First-principles data

DFT-r2SCAN run on Y4Ir2Ga in R-3m finished: states at the Fermi level per eV per atom of its element (Y 4d) = 0.49, states at the Fermi level per eV per atom of its element (Ir 5d) = 0.23, states at the Fermi level per eV per atom of its element (Ga 4s) = 0.064, states at the Fermi level per eV per atom of its element (Ga 4p) = 0.57
optB88-vdW run on Pt2 S1 Se5 W1 in #156 finished: lowest optical phonon at the zone centre (negative if imaginary) = 21.47 cm⁻¹
DFT-r2SCAN run on Bi1 Mg2 Rh1 in #123 finished: mean Bader charge (Mg) = 1.54 e, mean Bader charge (Rh) = -2.32 e, mean Bader charge (Bi) = -0.76 e
r²SCAN+rVV10 run on Br8 Li2 Sn3 in #12 finished: mean Bader charge (Li) = 0.90 e, mean Bader charge (Sn) = 1.20 e, mean Bader charge (Br) = -0.68 e
DFT-r2SCAN run on zirconium nickel tin (ZrNiSn) in #186 finished: interband onset = 0.52 eV, sunlight absorbed by an opaque piece = 50 %, daylight through a 10 nm film = 21 %, width of hyperbolic range = 0.00 eV, mean interband ε2 from 800 to 2500 nm = 16
DFT-r2SCAN run on Ga7 Ni16 Zr6 in #225 finished: plasma frequency = 2.52 eV, rms Fermi velocity = 2.00 ×10⁵ m/s, resistivity times mean free path = 16.8 ×10⁻¹⁶ Ω m²
PET-OMat-S (machine-learned potential) run on Cu2 La1 Ni2 Y1 in #164 finished: shear modulus (Hill average) = 19.04 GPa, Young's modulus (Hill average) = 52.98 GPa, elastic constant C11 = 118.7 GPa, elastic constant C12 = 92.18 GPa, elastic constant C13 = 57.02 GPa, elastic constant C33 = 99.23 GPa
DFT-r2SCAN run on Pt4 Sc1 Zn3 in #139 finished: plasma frequency = 4.48 eV, rms Fermi velocity = 6.66 ×10⁵ m/s, resistivity times mean free path = 18.5 ×10⁻¹⁶ Ω m², lowest plasma frequency = 4.43 eV, highest plasma frequency = 4.57 eV, resistivity times mean free path along best axis = 16.1 ×10⁻¹⁶ Ω m²
r²SCAN+U run on Fe4 O9 Ta2 in #9 finished: hole mass (at 17° from the normal to the bc plane) = 18 m_e, hole mass (at 17° from c) = 25 m_e, hole mass (along b) = 32 m_e
r²SCAN+rVV10 with HSE06 band edges run on Fd-3m Lu2Ti2O7(100) on Fm-3m BaTe(100) finished: valence offset (film less substrate) = -2.51 eV, conduction offset (film less substrate) = -0.286 eV
DFT-PBEsol run on Heusler Cu2MnIn finished: net magnetic moment = 0.92 μB/atom; vs experiment: saturation moment per atom 1.01 μB (L2_1 (Heusler), per Mn atom, from saturation magnetisation at 0 K, magnetic measurements)
DFT-r2SCAN run on K2CmF7 in #15 finished: electron density of states mass = 9.9 m_e, effective density of conduction states at 300 K = 7.9e+20 per cm³, distance to the next conduction band of its spin = 0.00 eV, distance to the conduction bottom of the other spin = 2.71 eV, hole mass = 22 m_e, hole density of states mass = 11 m_e
DFT-r2SCAN run on calcium hafnate (CaHfO3) in #63 finished: volume = 12.9 Å³/atom
r²SCAN+U run on Ca1 F8 Mg2 V1 in #65 finished: gap slope with pressure = 11.9 meV/GPa, calculated gap slope with log volume = -1.13 eV, calculated least direct gap slope with log volume = -1.13 eV, log moment slope with log volume = 0.01, hydrostatic bulk modulus = 95.7 GPa
DFT-r2SCAN run on Rh5 Y2 Zn5 in #47 finished: absorption of a small sphere in water (400 to 700 nm) = 20 μm²/μm³, absorption of a small sphere in water (700 to 1350 nm) = 4.4 μm²/μm³
DFT-r2SCAN run on Zn2I5Cl in P21/m, (011) surface finished: surface energy = 0.08 J/m2